CsVI3 [P63/mmc, #194]; r²SCAN+U+rVV10; net magnetization 0.00 μ_B/atom
V6SnSi [Pm-3]; r2SCAN; magnitude of the spin contribution to the vanadium magnetic moment in the presence of SOC 0.17 μ_B; net μ_spin (SOC) 1.39 μB per formula unit
CuCdGaS3 [Cm]; r²SCAN+SOC (remark: The undoped crystal's own electrons and holes change the coefficient by 10 μV/K or more up to 10¹⁸ per cm³ at 600 K and up to 10¹⁹ at 900 K, and the second set's often at heavier doping and lower temperature too. Those values, of which some even have their sign reversed, hang on the gap, and on giving electrons and holes the same relaxation time. r2SCAN usually makes a gap too narrow. HSE06 gives these bands a gap of 1.42 eV); σ/τ (undoped, 600 K) 0.028 ×10¹⁸ per Ω m s; σ/τ (undoped, 900 K) 0.28 ×10¹⁸ per Ω m s
NbMn4Rh [F-43m, #216]; r2SCAN; G-modulus 83.3 GPa; Young's modulus (Y) 195 GPa; Poisson's ratio 0.17; density 8.20 g/cm³; bulk modulus of elasticity 98.4 GPa; elastic anisotropy index Aᵁ 0.00
ScTiSbO6 [P-31c], W on Sb's site; r²SCAN with HSE06 band edges; number of unpaired spins in charge state +1 0.00; number of unpaired spins in charge state 0 1; number of unpaired spins in charge state -1 0.00
Ti3RhCo2 [P4/mmm]; LDA; DOS near EF (about ±0.4 eV) 1.257 states/eV per atom
CaNi2O4 [P2/c, #13]; r²SCAN+U; opposite-spin valence band edge below the VBM 0.08 eV; E_CBM(opposite spin) − E_CBM 0.26 eV
Be2TeSe [I-42d, #122], mobile electrons; r²SCAN+SOC; maximum power factor per unit relaxation time (PF/τ) at 300 K 9.4 ×10¹⁰ W/(m K² s); maximum power factor per unit relaxation time (PF/τ) at 600 K 26 ×10¹⁰ W/(m K² s); maximum power factor per unit relaxation time (PF/τ) at 900 K 45 ×10¹⁰ W/(m K² s)
C8H12N2S2Zn2 [Cmc21, #36]; r²SCAN+rVV10; electron DOS mass mde 8.3 m_e; effective density of states for electrons at T = 300 K 6e+20 per cm³; energy separation to the next conduction band 0.00 eV; hole effective mass 2.0 m_e; hole DOS mass mdh 3.6 m_e; valence-band effective DOS at 300 K 1.7e+20 per cm³
In3Ga2B2As7 [R3m, #160]; PBEsol; ΔHf 0.07 eV/atom
HoHfPt6 [P4/mmm, #123]; r2SCAN (remark: 4f moments left out); net magnetization 0.00 μ_B/atom
ScHfN2 [P4/mmm, #123]; HSE06; DOS near EF (about ±0.4 eV) 0.186 states/eV per atom